Crystal  Space group  Method  Result
YPdGe  Imm2, no. 44  DFT-r2SCAN  energy above the hull (EAH) 0.0 meV atom⁻¹; cohesive energy E_c 5.08 eV/atom; DOS at the Fermi level 0.36 per eV per atom; unrenormalised electronic heat capacity coefficient 2.58 mJ/(mol K²); ρ 7.63 g/cm3
LaCo2Sn2B  P4/mmm, no. 123  PBEsol+DMFT  electronic specific heat coefficient C_el/T 22.986 mJ/(mol K²)
Ba12SrAg5  Immm, no. 71  DFT-r2SCAN  energy above the hull (EAH) 26 meV atom⁻¹; cohesive energy E_c 2.39 eV/atom; DOS at the Fermi level 0.92 per eV per atom; unrenormalised electronic heat capacity coefficient 39.1 mJ/(mol K²); ρ 4.30 g/cm3
YScPd14  P4/mmm, no. 123  DFT-r2SCAN  energy above the hull (EAH) 28 meV atom⁻¹; cohesive energy E_c 4.53 eV/atom; DOS at the Fermi level 0.82 per eV per atom; unrenormalised electronic heat capacity coefficient 30.9 mJ/(mol K²); ρ 10.74 g/cm3